Compound; Symmetry; Method; Result
Zn₄Ca₃P₄; Immm, #71; PBEsol; "volume of the unit cell 400.2 Å³; number of atoms in the cell 22"
BeCN₂; I-42d, #122; mBEEF; "cell volume 305.6 Å³; number of formula units Z 8"
Sn₂BiKO₆; P4/mmm, #123; PET-OMat-S (machine-learned potential); unit-cell volume (10 atoms) 138.0 Å³
stannous chloride; C2/m, #12; LDA; "unit cell volume 452.3 Å³; number of formula units Z 6"
SnCdCu₂Te₄; I-42m, #121; PBEsol; "volume of the conventional unit cell (16 atoms) 471.9 Å³; volume per atom 29.50 Å³"
SnGa₁₄Zn; P4/mmm, #123; r²SCAN; "cell volume V 293.9 Å³; number of atoms in the cell 16"
TaNb3C2N2; P3m1; HSE06; "conventional cell volume 87.98 Å³; number of formula units Z 1"
brucite H₂MgO₂; -; PBE+D3(BJ); unit cell volume (Z = 1) 39.83 Å³
Sr2Ga3; Cmcm; r²SCAN; "volume of the unit cell (20 atoms) 557.8 Å³; volume per atom 27.89 Å³"
V₂ZrN; P4/nmm, #129; HSE12s; "volume of the unit cell (8 atoms) 102.1 Å³; volume per atom 12.77 Å³"
Be₃Na₄P₃Br; P-6m2, #187; r2SCAN+rVV10; "unit cell volume 231.1 Å³; number of formula units Z 1; volume per atom 21.01 Å³"
AlAg₂Ti₃; P4/mmm, #123; HSE06; conventional cell volume (Z = 1) 99.68 Å³
SnGa₂MgO₆; P-3m1, #164; r2SCAN+D3(BJ); "volume of the unit cell 115.4 Å³; number of formula units Z 1"
Al₃In₂P₄As; R3m, #160; PET-OMat-S+D3(BJ) (machine-learned potential); "cell volume (hexagonal axes) 682.5 Å³; number of atoms in the cell 30"
TlCs₄F₅; I4, #79; r2SCAN+D4; "cell volume V 515.9 Å³; number of atoms in the cell 20"
molybdenum dinitride; P6₃/mmc, #194; r²SCAN; volume of the conventional unit cell (Z = 2) 56.64 Å³
β-mercuric iodide; -; r2SCAN+D3(BJ); cell volume (Z = 4) 484.0 Å³
Cd2SnGeAs4; Aem2; r²SCAN; unit cell volume (32 atoms) 866.3 Å³
α-Sn; Fd-3m; GFN1-xTB (tight binding); "volume of the conventional unit cell 275.4 Å³; number of atoms in the cell 8"
Bi₂La₃Te₃; P6₃/mcm, #193; r2SCAN+rVV10; "volume of the conventional unit cell 528.6 Å³; number of atoms in the cell 16"
Ca4InSnGe4; P4/m; BEEF-vdW; "cell volume 253.3 Å³; number of atoms in the cell 10; volume per atom 25.33 Å³"
Al₄PtIrRh₂; P4/mmm, #123; r²SCAN; "volume of the unit cell 108.6 Å³; number of atoms in the cell 8; volume per atom 13.58 Å³"
orthorhombic ZnSnN2; Pna21; r2SCAN+rVV10; "volume of the unit cell (Z = 4) 213.8 Å³; volume per atom 13.36 Å³"
GaMo₂TiC₂; P6₃/mmc, #194; HSE06; volume of the conventional unit cell (Z = 2) 142.1 Å³
Mo₂NbTa; C2/m, #12; AM05; "unit cell volume 130.4 Å³; number of formula units Z 2; volume per atom 16.30 Å³"
PtZrSi; F-43m, #216; r²SCAN; "unit cell volume (12 atoms) 227.8 Å³; volume per atom 18.98 Å³"
CdHgSTe; R3m, #160; Stillinger-Weber (force field); "volume of the conventional unit cell (hexagonal axes) 347.9 Å³; number of formula units Z 3"
La2TaNb3Au4; C222; PET-OMat-S (machine-learned potential); "unit cell volume 443.9 Å³; number of atoms in the cell 20"
Zn₄YGe₂; Cmc2₁, #36; r²SCAN; "unit-cell volume 1519 Å³; number of atoms in the cell 84"
GdO₂H₂Cl; Pnma, #62; r2SCAN+rVV10; cell volume (24 atoms) 286.6 Å³
PtNb₄; Fmmm, #69; SevenNet-l3i5 (machine-learned potential); "cell volume V 355.1 Å³; number of atoms in the cell 20"
SnSi₂O₆; C222, #21; PBE+U; "unit-cell volume 297.5 Å³; number of atoms in the cell 18"